Computed values

Calculations on lanthanum magnesium aluminum oxide (La₈MgAl₇O₂₄) in Pm3̄m, no. 221 with DFT-r2SCAN yield a closest Al–O contact distance of 1.82 Å, a closest Mg–O contact distance of 1.98 Å and a closest La–O contact distance of 2.68 Å. Calculations on rubidium thallium copper chloride (Rb₂TlCu₂Cl₆) in P1̄, no. 2 with r2SCAN+rVV10 yield a closest Cu–Cl contact distance of 2.17 Å, a closest Tl–Cl contact distance of 3.02 Å and a closest Rb–Cl contact distance of 3.19 Å. Calculations on ScRhPtSn intermetallic in I4̄m2, no. 119 with DFT-r2SCAN yield a closest Rh–Sn contact distance of 2.84 Å, a closest Sc–Pt contact distance of 2.84 Å and a closest Sc–Rh contact distance of 2.84 Å. With r2SCAN+U+rVV10, we obtain for NH4MnBr3 in P63 a closest N–H contact distance of 1.02 Å, a closest H–Br contact distance of 2.42 Å and a closest Mn–Br contact distance of 2.68 Å. Calculations on AgZn₄Ga₄ intermetallic in I4/mmm, no. 139 with DFT-r2SCAN yield a closest Ag–Ga contact distance of 2.79 Å and a closest Zn–Ga contact distance of 2.80 Å. With r2SCAN+rVV10, we obtain for NaScSnCl6 in P-31c a closest Sc–Cl contact distance of 2.49 Å, a closest Na–Cl contact distance of 2.73 Å and a closest Sn–Cl contact distance of 2.84 Å. Calculations on Zr₂Ag₃Au₂ intermetallic in Cmmm, no. 65 with DFT-r2SCAN yield an Ag–Ag nearest-neighbor distance of 2.74 Å, an Au–Au nearest-neighbor distance of 2.76 Å and a closest Zr–Au contact distance of 2.91 Å. Calculations on SbHBrCl6 in P1 with r2SCAN+rVV10 yield a closest H–Cl contact distance of 1.31 Å, a closest Sb–Cl contact distance of 2.36 Å and a closest Br–Cl contact distance of 2.38 Å. With r2SCAN+rVV10, we obtain for barium strontium calcium selenide (BaSr₂CaSe₄) in P2/m, no. 10 a closest Sr–Se contact distance of 3.07 Å, a closest Ca–Se contact distance of 3.08 Å and a closest Ba–Se contact distance of 3.19 Å. With r2SCAN+rVV10, we obtain for chromium vanadium selenide (CrV₃Se₈) in R3̄m, no. 166 a closest Cr–Se contact distance of 2.49 Å and a closest V–Se contact distance of 2.49 Å. Calculations on CsLi2TlBr6 in P1 with r2SCAN+rVV10 yield a closest Li–Br contact distance of 2.45 Å, a closest Tl–Br contact distance of 2.70 Å and a closest Cs–Br contact distance of 3.57 Å. With r2SCAN+U, we obtain for KCa2CeBr8 in P2/m a closest Ca–Br contact distance of 2.86 Å, a closest Ce–Br contact distance of 2.90 Å and a closest K–Br contact distance of 3.15 Å. Calculations on PbOs2O2Cl6 in Immm with r2SCAN+rVV10 yield a closest Os–O contact distance of 1.85 Å, a closest Os–Cl contact distance of 2.38 Å and a closest Pb–Cl contact distance of 3.01 Å. With r2SCAN+rVV10, we obtain for sodium ruthenium chloride (Na₃RuCl₇) in Cm, no. 8 a closest Ru–Cl contact distance of 2.32 Å and a closest Na–Cl contact distance of 2.57 Å. Calculations on Sr18Ni13O42 in P1 with r2SCAN+U yield a closest Ni–O contact distance of 1.81 Å and a closest Sr–O contact distance of 2.39 Å. With r2SCAN+rVV10, we obtain for zinc antimonide (ZnSb₂) in P2₁/c, no. 14 a closest Zn–Sb contact distance of 2.59 Å. With DFT-r2SCAN, we obtain for ZrFe₂BC in Cmcm, no. 63 a closest Fe–C contact distance of 1.84 Å, a closest Fe–B contact distance of 2.14 Å and a closest Zr–C contact distance of 2.37 Å.